First-principles data

Task: estimate the DFT-PBEsol result for MoRu₂Cu (space group I4/mmm, no. 139).
Answer: conventional cell volume (8 atoms) 107.4 Å³ and volume per atom 13.43 Å³

Q: What does DFT-PBEsol give for LuZrCu₂Ga₂ (space group P6̄m2, no. 187)?
A: The conventional cell volume is 101.0 Å³, the number of atoms in the cell is 6 and the volume per atom is 16.83 Å³.

Q: What does DFT-r2SCAN give for BaSrCaRuO₆ (space group F4̄3m, no. 216) (remark: not the ground state)?
A: The conventional cell volume is 566.1 Å³ and the number of atoms in the cell is 40.

Q: What does DFT-PBEsol give for Fe₅Pt₆Ni (space group Cmmm, no. 65)?
A: The conventional cell volume is 319.8 Å³ and the number of formula units Z is 2.

Task: estimate the DFT-PBEsol result for HfNiGe (space group F4̄3m, no. 216).
Answer: conventional cell volume (12 atoms) 194.8 Å³

Q: What does PET-OMat-S (machine-learned potential) give for VNbO4 (space group I41/a)?
A: The conventional cell volume is 255.3 Å³ and the number of atoms in the cell is 24.

Task: estimate the PET-OMAD-S (machine-learned potential) result for Au₂ZnSiS₄ (space group I4̄2m, no. 121).
Answer: conventional cell volume (16 atoms) 320.6 Å³ and volume per atom 20.04 Å³

Task: estimate the RPBE result for TaRhW₂ (space group P4/mmm, no. 123).
Answer: conventional cell volume (4 atoms) 66.00 Å³

Task: estimate the DFT-HSE06 result for BeAu₂GeO₄ (space group I4̄, no. 82).
Answer: conventional cell volume 192.5 Å³ and number of atoms in the cell 16

Task: estimate the r²SCAN+D4 result for Ag₇PbP₃S₁₂ (space group P2₁/c, no. 14).
Answer: conventional cell volume (Z = 4) 1973 Å³

Task: estimate the r²SCAN+rVV10 result for Co₂TaTe₂ (space group Pnma, no. 62).
Answer: conventional cell volume (20 atoms) 391.0 Å³

Q: What does rVV10 give for In4PbGe3Te4 (space group Pm)?
A: The conventional cell volume is 413.4 Å³, the number of formula units Z is 1 and the volume per atom is 34.45 Å³.